With DFT (r2SCAN), we obtain for PbSr<sub>3</sub>S<sub>4</sub> (space group P4/mmm) a unit-cell volume of 219.0 Å³ and a number of atoms in the cell of 8.
With DFT (PBEsol), we obtain for Y<sub>4</sub>As<sub>3</sub>Sb (space group Cmmm) a unit-cell volume of 399.3 Å³, a number of formula units Z of 2 and a volume per atom of 24.95 Å³.
With HISS, we obtain for Na<sub>2</sub>GaF<sub>5</sub> (space group P4/mmm) a unit-cell volume of 117.3 Å³ and a number of formula units Z of 1.
Calculations on ZrMo<sub>2</sub>Se<sub>8</sub> (space group P-3m1) with r²SCAN+D3(BJ) yield a unit-cell volume of 313.5 Å³ and a number of formula units Z of 1.
Calculations on Ni<sub>3</sub>In<sub>2</sub>Bi (space group P-6m2) with MACE-MPA-0 (machine-learned potential) yield a unit-cell volume (6 atoms) of 110.5 Å³ and a volume per atom of 18.41 Å³.
With DFT (r2SCAN), we obtain for V<sub>2</sub>Cr<sub>4</sub>Al<sub>3</sub>C<sub>3</sub> (space group C2/c) a unit-cell volume (48 atoms) of 550.6 Å³ and a volume per atom of 11.47 Å³.
Calculations on KEr<sub>2</sub>CuSe<sub>4</sub> (space group Cmcm) with DFT (r2SCAN) yield a unit-cell volume of 799.7 Å³ and a number of formula units Z of 4.
Calculations on Ca<sub>3</sub>ThZr<sub>2</sub>N<sub>6</sub> (space group C2/m) with DFT (r2SCAN) yield a unit-cell volume (Z = 2) of 346.6 Å³ and a volume per atom of 14.44 Å³.